Calculated properties

PaHTeS (R3m, rhombohedral) by r2SCAN+rVV10 -> effective mass of electrons in the (001) plane 7.1 m0
Cs2NaInI4 (P2/m) by r2SCAN+rVV10 -> me* along b 0.39 m0, me* at 7° from a 0.56 m0, electron effective mass at 7° from the normal to the ab plane 1.6 m0
sodium lanthanum scandium selenide (Na₃LaSc₂Se₆) (C2/m, monoclinic) by r2SCAN+rVV10 -> me* along b 0.64 m0, me* (6° from a*) 0.70 m0, conduction-band effective mass at 6° from the c axis 1.0 m0
rubidium magnesium oxide (Rb₂Mg₂O₃) (P2₁/c, monoclinic) by r2SCAN -> electron effective mass me* at 8° to [101̄] 0.34 m0, me* along b 0.35 m0, electron effective mass me* at 2° to [101] 0.41 m0
GdTa3O9 (P-1) by r2SCAN -> electron effective mass me* at 3° to [11̄1] 0.46 m0, me* at 15° from a 0.49 m0, electron effective mass me* at 21° to [011] 5.6 m0
ZnNiCrO(PO₄)₂ (Pnma, orthorhombic) by r2SCAN+U -> me* along b 4.8 m0, electron effective mass along c 19 m0
lithium neptunium sulfide (Li₈NpS₆) (R3̄, rhombohedral) by r2SCAN -> effective mass of electrons in the (001) plane 8.7 m0, electron effective mass along c 3.1 m0
potassium thallium iodide (KTlI₂) (R3̄m, rhombohedral) by r2SCAN+rVV10 -> effective mass of electrons in the (001) plane 0.34 m0, electron effective mass along c 1.2 m0
PdNpI6 (C2/m) by r2SCAN+rVV10 -> electron effective mass along c 0.77 m0, me* along b 2.4 m0, effective electron mass along a* 29 m0
copper indium oxide (Cu₃In₃O₈) (P2₁/c, monoclinic) by r2SCAN -> me* along b 3.9 m0, effective electron mass along a* 4.3 m0, electron effective mass along c 14 m0
RbAsS₃ (P2₁, monoclinic) by r2SCAN+rVV10 -> me* (8° from a*) 0.60 m0, me* along b 0.71 m0, conduction-band effective mass at 8° from the c axis 0.98 m0
rubidium nickel rhodium chloride (RbNiRhCl₆) (P312, trigonal) by r2SCAN+U+rVV10 -> effective mass of electrons in the (001) plane 11 m0, electron effective mass along c 10 m0
thallium lanthanum neptunium telluride (Tl₃LaNp₂Te₆) (C2/m, monoclinic) by r2SCAN+rVV10 -> electron effective mass along a 0.40 m0, me* along b 0.42 m0, effective electron mass along c* 33 m0